Calculated properties

When TiMo (Pmmn) is calculated with PET-OMat-S (machine-learned potential), the unit cell volume (8 atoms) is 129.9 Å³ and the volume per atom is 16.23 Å³. When PbTiBa₂O₆ (P4/mmm) is calculated with GGA-PBEsol, the conventional cell volume is 142.0 Å³ and the number of atoms in the cell is 10. We ran r²SCAN on AlIrO₄ (I4₁md) and found that its volume of the conventional unit cell is 235.1 Å³ and its number of formula units Z is 4. When LiZn (Fd-3m) is calculated with LDA, the cell volume is 210.2 Å³ and the number of formula units Z is 8. When Al₄Pd₅Mg (P4/mmm) is calculated with OFR2, the unit cell volume (10 atoms) is 143.9 Å³ and the volume per atom is 14.39 Å³. When MoTaGe₂Si₂ (C2/m) is calculated with GGA-PBEsol, the cell volume is 175.1 Å³, the number of formula units Z is 2 and the volume per atom is 14.59 Å³. When aluminium diboride (Immm) is calculated with r²SCAN, the cell volume (Z = 12) is 329.8 Å³ and the volume per atom is 9.160 Å³. When ordered Mg₀.₅Hg₀.₅S₀.₇₅Se₀.₂₅ (R3m) is calculated with GGA-PBE, the unit-cell volume (hexagonal axes, 24 atoms) is 620.2 Å³. When L12 Pt3Ag (Pm-3m) is calculated with rVV10, the volume of the unit cell (Z = 1) is 65.90 Å³. When ScSbN (P3m1) is calculated with r2SCAN+rVV10, the unit-cell volume is 102.1 Å³ and the number of atoms in the cell is 6. We ran r2SCAN+D4+SOC on InZn₂LaMg (I4̄m2) and found that its conventional cell volume (Z = 2) is 222.6 Å³. We ran GGA-PBEsol on antiperovskite SnSr₃O (Pm3̄m) and found that its unit cell volume is 132.6 Å³ and its number of atoms in the cell is 5.